Computed values

compound	functional	conventional cell volume (Z = 2) [Å³]
tetragonal Na₃PS₄	DFT-r2SCAN	338.7